Calculated properties

C₁₂H₈MnN₂O₄ (C2/c) | r²SCAN+rVV10 | TMF: 13 K | Curie-Weiss temperature θCW: -12 K | total magnon bandwidth W_mag: 1.3 meV | largest spin-wave velocity: 0.86 km/s | slowest magnon speed: 0.05 km/s
Sc2Rh5BeB2 (P4/mbm) | r²SCAN | real permittivity ε′ at 633 nm: 5.4 | imaginary permittivity ε″ at 633 nm: 19